Within r²SCAN+U, Sr2La2MgMnO8 [C2/m] is found to have an energy above the ground-state hull of 24 meV atom⁻¹ and a volumetric mass density of 5.91 g cm⁻³.
RbVO2(SO4)·3H2O [P21] was studied in r²SCAN, where its energy above the ground-state hull equals 4 meV atom⁻¹, its cohesive energy E_c equals 4.23 eV atom⁻¹ and its volumetric mass density equals 2.71 g cm⁻³.
ZrTiC [Pmmn] was studied in r²SCAN, where its energy above the ground-state hull equals 58 meV atom⁻¹, its cohesive energy E_c equals 6.69 eV atom⁻¹ and its volumetric mass density equals 5.46 g cm⁻³.
Within r²SCAN+rVV10, HgC3NH4Cl2 [P-1] is found to have an energy above the ground-state hull of 227 meV atom⁻¹, a cohesive energy E_c of 3.99 eV atom⁻¹, a volumetric mass density of 3.63 g cm⁻³ and a formation energy per atom including spin-orbit coupling of -0.291 eV atom⁻¹.
Within r²SCAN+rVV10, ZnAl2I8 [C2/m] is found to have an energy above the ground-state hull of 27 meV atom⁻¹, a cohesive energy E_c of 2.58 eV atom⁻¹, a volumetric mass density of 4.44 g cm⁻³ and a formation energy per atom including spin-orbit coupling of -0.675 eV atom⁻¹.
LiGeBS4 [I-4] was studied in r²SCAN, where its energy above the ground-state hull equals 3 meV atom⁻¹, its cohesive energy E_c equals 4.06 eV atom⁻¹ and its volumetric mass density equals 2.72 g cm⁻³.
Cs2Rb4Be2O5 [C2/m] was studied in r²SCAN, where its energy above the ground-state hull equals 4 meV atom⁻¹, its cohesive energy E_c equals 3.77 eV atom⁻¹ and its volumetric mass density equals 4.44 g cm⁻³.
lead(II) tungstate-III was studied in r²SCAN, where its energy above the ground-state hull equals 23 meV atom⁻¹, its cohesive energy E_c equals 5.75 eV atom⁻¹, its volumetric mass density equals 8.93 g cm⁻³ and its formation energy per atom including spin-orbit coupling equals -1.994 eV atom⁻¹. Measurements on PbWO4 (I41/a) find a density of 8.46 g/cm³ (given as specific gravity) and a formation enthalpy of -1122 kJ/mol (298 K).